Task: estimate the linear response in r²SCAN result for ZrAs₂ (zirconium diarsenide) (space group P4/nmm).
Answer: electron-phonon coupling λ in r2SCAN 0.52

Task: estimate the linear response in r²SCAN result for ThPo (space group Pm3̄m).
Answer: electron-phonon coupling λ in r2SCAN 0.13

Q: What does linear response in r²SCAN give for YBeCl (space group P-3m1)?
A: The electron-phonon coupling λ in r2SCAN is 0.55.

Q: What does linear response in r²SCAN give for Be₂Rh (space group Fd3̄m)?
A: The electron-phonon coupling λ in r2SCAN is 0.38.

Q: What does linear response in r²SCAN give for Be₂CuRh (space group Fm3̄m)?
A: The electron-phonon coupling λ in r2SCAN is 0.33.

Task: estimate the linear response in r²SCAN result for CaTc2Si2 (space group I4/mmm).
Answer: electron-phonon coupling λ in r2SCAN 0.96

Task: estimate the linear response in r²SCAN result for Al₃ZnSr (space group I4mm).
Answer: electron-phonon coupling λ in r2SCAN 0.27